We ran DFT (r2SCAN) on AlNi6Ta (#194) and found that its mean interband ε2 from 800 to 2500 nm is 41.
When IrTi (#63) is calculated with DFT (r2SCAN), the mean interband ε2 from 800 to 2500 nm is 33.
When Ir5TaW4 (#123) is calculated with DFT (r2SCAN), the mean interband ε2 from 800 to 2500 nm is 18.
When Y10Ge3Sb3 (P-62m) is calculated with DFT (r2SCAN), the mean interband ε2 from 800 to 2500 nm is 18.
When Ni4Pt5 (I4/mmm) is calculated with DFT (r2SCAN), the mean interband ε2 from 800 to 2500 nm is 71.
When AgSnTe2 (#166) is calculated with r2SCAN+rVV10, the mean interband ε2 from 800 to 2500 nm is 7.6.